Simulation summary

Sc6NpO12 (R-3) / r2SCAN+U / net magnetic moment 0.05 μB per atom
Nd₇Sc₈ThO₂₄ (Pm) / DFT-r2SCAN (remark: 4f moments left out; the magnetic order is undecided) / net magnetic moment 0.02 μB per atom
Pr₂CoNiC₂ (I4₁/amd) / DFT-r2SCAN (remark: 4f moments left out) / net magnetic moment 0.15 μB per atom
Fe₂PdAg (Pmma) / DFT-r2SCAN (remark: the magnetic order is undecided) / net magnetic moment 1.43 μB per atom
Na₄PtSc₃O₈ (C2/m) / DFT-r2SCAN / net magnetic moment 0.00 μB per atom
Co₆ZnGe (P4/mmm), spins ferromagnetic / DFT-HSE06 / net magnetic moment 1.39 μB per atom
ScAl₃C₃ (Pbca) / DFT-r2SCAN / net magnetic moment 0.00 μB per atom
Pd₃Cu, (0001) slab, about 9 Å thick, with Mn for the outermost Cu / SOGGA / net magnetic moment 0.65 μB per atom
Sc₂MgMnC (P4/mmm) / DFT-r2SCAN / net magnetic moment 0.00 μB per atom
Sc₃GaC (Pm-3m) / DFT-r2SCAN / net magnetic moment 0.00 μB per atom
Ba₂CrVSO₅ (I4mm), on the lattice of Ba2CrNbSO5 / LAK / net magnetic moment 0.30 μB per atom
AlCrF₅ (Immm) / r2SCAN+U / net magnetic moment 0.57 μB per atom
Ba₂Mn₂Bi₂O (P6₃/mmc) / DFT-r2SCAN / net magnetic moment 0.00 μB per atom
LaFe4Sb12 (Im-3) / PBE+U (remark: in its own antiferromagnetic order) / net magnetic moment 0.00 μB per atom
RbLiCl₂ (Cmcm) / DFT-r2SCAN / net magnetic moment 0.00 μB per atom
Ti3VIn2 (Cmmm) / DFT-r2SCAN / net magnetic moment 0.00 μB per atom
Ru₃Te₅ (P2₁/c) / r2SCAN+rVV10 / net magnetic moment 0.00 μB per atom
Ca2Co12As7 (P-6) / DFT-r2SCAN / net magnetic moment 0.39 μB per atom
BaRh₂Ge₂ (I4/mmm) / revTPSS / net magnetic moment 0.00 μB per atom
Fe₅Sn₇ (I4mm) / DFT-r2SCAN / net magnetic moment 0.00 μB per atom
CuScSeS (P3m1) / DFT-r2SCAN / net magnetic moment 0.00 μB per atom
MnV4O12 (C2) / r2SCAN+U / net magnetic moment 0.00 μB per atom
KNiAl₂(PO₄)₃·2H₂O (C2/c) / r2SCAN+U / net magnetic moment 0.08 μB per atom
MnRhZrO₅ (P-1) / r2SCAN+U / net magnetic moment 0.25 μB per atom